DFT results

[PBEsol] B19 TiAu in Pmma: cell volume (Z = 2) = 65.02 Å³